Formula & Symmetry & Method & Remark & Result \\
\hline
Ga$_{3}$AgAs$_{2}$Se$_{2}$ & P$\bar{4}$m2 & r2SCAN meta-GGA & - & cell volume (8 atoms) 190.9 Å³; volume per atom 23.86 Å³ \\
SnRuBa$_{2}$O$_{6}$ & P4/mmm & r2SCAN meta-GGA & doubtful & cell volume 135.3 Å³; number of atoms in the cell 10 \\
PbBeSSe & P3m1 & rev-vdW-DF2 & - & cell volume (4 atoms) 97.05 Å³; volume per atom 24.26 Å³ \\
La$_{7}$O$_{16}$ & Cm & r2SCAN meta-GGA & - & cell volume (Z = 2) 713.5 Å³ \\